Simulation summary

HSE06 run on La₂S₂Te in Immm, No. 71 finished: density ρ = 4.346 g cm⁻³, mean nearest-neighbour (NN) spacing = 2.939 Å, lattice parameter along the a axis = 4.498 Å, b lattice parameter = 5.499 Å, lattice constant c = 14.50 Å, average La-site bond length (6 nearest neighbors) = 2.991 Å
r2SCAN run on barium tungsten telluride (BaW₂Te₅) in P1̄, No. 2 finished: density ρ = 7.52 g cm⁻³, cohesive energy Ec = 4.20 eV atom⁻¹, electronic density of states at the Fermi level N(EF) = 0.196 per eV per atom
r2SCAN run on CrCo₄Ga₃ intermetallic in P4/mmm, No. 123 finished: density ρ = 8.89 g cm⁻³
r2SCAN+U+rVV10 run on rock-salt NiO finished: density ρ = 6.84 g cm⁻³ [measured: density 6.72 g/cm³ (fcc)]